DFT results

Within r²SCAN, Mn2Ga2AlSi (Pmm2) is found to have a shear modulus of 73 GPa and a Young's modulus of 166 GPa.

orthorhombic V2W3Cr (Cmmm) was studied in r²SCAN, where its shear modulus equals 105 GPa, its Young's modulus equals 280 GPa, its Poisson ratio equals 0.33, its density equals 13.8 g/cm³, its hydrostatic bulk modulus equals 274 GPa and its universal anisotropy index equals 0.30.

Within r²SCAN, Fe7Co8In (Pm-3m) is found to have a shear modulus of 112 GPa and a Young's modulus of 282 GPa.

Within r²SCAN, Li8Nb2O9 (P-1) is found to have a shear modulus of 71.0 GPa, a Young's modulus of 174 GPa, a Poisson ratio of 0.23, a density of 3.56 g/cm³, a hydrostatic bulk modulus of 106 GPa and a universal anisotropy index of 0.26.

Within r²SCAN, tetragonal Sr2Ir4Sn3Sb (P-4m2) is found to have a shear modulus of 36.6 GPa, a Young's modulus of 99.5 GPa, a Poisson ratio of 0.36, a density of 10.6 g/cm³, a hydrostatic bulk modulus of 117 GPa and a universal anisotropy index of 0.03.

Ag5Zn4Ga (P4/mmm) was studied in r²SCAN, where its shear modulus equals 23.3 GPa, its Young's modulus equals 65.0 GPa, its Poisson ratio equals 0.39, its density equals 9.16 g/cm³, its hydrostatic bulk modulus equals 102 GPa and its universal anisotropy index equals 7.6.

In the lab, La2CuO4 (Cmce) shows a shear modulus of 63 GPa (ceramic, corrected to zero porosity) and a Young's modulus of 152 GPa (ceramic, corrected to zero porosity). T′-phase La2CuO4 was studied in r2SCAN+U, where its shear modulus equals 65 GPa and its Young's modulus equals 169 GPa.

Within r2SCAN+U, RbMnF4·H2O (C2/c) is found to have a shear modulus of 12.6 GPa, a Young's modulus of 32.5 GPa, a Poisson ratio of 0.29, a density of 3.41 g/cm³, a hydrostatic bulk modulus of 22.5 GPa and a universal anisotropy index of 1.8.